First-principles data

chalcopyrite CdGeP$_2$ by AM05 -> unit-cell volume 354.9 Å³, number of atoms in the cell 16
PtSn$_2$S$_6$ (P$\bar{3}$m1) by r²SCAN+rVV10 -> unit-cell volume 194.5 Å³, number of formula units Z 1, volume per atom 21.61 Å³
CdCo$_6$Mn$_5$ (Cmmm) by SevenNet-l3i5 (machine-learned potential) -> cell volume V (24 atoms) 300.5 Å³, volume per atom 12.52 Å³
GaTaO4 (Cmmm) by optB88-vdW -> conventional cell volume 134.0 Å³, number of formula units Z 2, volume per atom 11.17 Å³
Sn3SiGe4 (P3m1) by PET-MAD-S 1.6 (machine-learned potential) -> cell volume V 217.4 Å³, number of atoms in the cell 8, volume per atom 27.17 Å³
Pr$_2$O$_2$Te (I4/mmm) by r²SCAN -> cell volume 218.6 Å³, number of atoms in the cell 10
AlBaGe (P$\bar{6}$m2) by PBEsol -> unit cell volume (Z = 1) 82.43 Å³
Sc$_4$Po$_3$Te (Pm$\bar{3}$m) by PET-MAD-S 1.6 (machine-learned potential) -> unit cell volume 216.8 Å³, number of formula units Z 1
ZnMgSe$_2$ (P3m1) by LDA -> unit cell volume 95.16 Å³, number of formula units Z 1
Gd2S3 (Pnma) by HSE06 -> unit-cell volume (20 atoms) 443.6 Å³, volume per atom 22.18 Å³
SiSn (F-43m) by LDA -> cell volume (8 atoms) 211.2 Å³
Ni$_4$Pt$_3$RuGe$_4$ (P3m1) by PBEsol -> volume of the conventional unit cell 162.0 Å³, number of formula units Z 1
Si$_7$C (P$\bar{4}$3m) by Tersoff (force field) -> unit cell volume 135.7 Å³, number of atoms in the cell 8
NaScTi2Se2S4 (C2/m) by r²SCAN+rVV10 -> unit cell volume 451.8 Å³, number of formula units Z 2
Ti6AlPb (P-3m1) by PBEsol -> unit cell volume (16 atoms) 273.1 Å³
B2 AlPd (Pm$\bar{3}$m) by PBEsol -> unit cell volume (2 atoms) 28.19 Å³
Ga$_3$ZnLa (I4mm) by vdW-DF3-opt1 -> cell volume 194.3 Å³, number of atoms in the cell 10
Zn$_{17}$Y$_2$ (R$\bar{3}$m) by PBEsol -> unit cell volume (hexagonal axes) 866.2 Å³, number of formula units Z 3
MgCdZn2Te4 (Cm) by MACE-MPA-0 (machine-learned potential) -> volume of the conventional unit cell (16 atoms) 522.4 Å³, volume per atom 32.65 Å³
ScGa2AlN4 (P-42m) by PBEsol -> unit-cell volume 94.69 Å³, number of formula units Z 1, volume per atom 11.84 Å³
NbSi3C2Ge2 (P3m1) by PBEsol -> unit-cell volume (8 atoms) 124.9 Å³
Mg3As2I12 (P-3) by HSE06 -> unit cell volume 720.8 Å³, number of formula units Z 1, volume per atom 42.40 Å³
CuLi$_5$N$_2$ (P6/mmm) by r²SCAN -> unit cell volume 86.16 Å³, number of formula units Z 1
AgRu2 (P63/mmc) by PBEsol -> volume of the unit cell (Z = 2) 87.20 Å³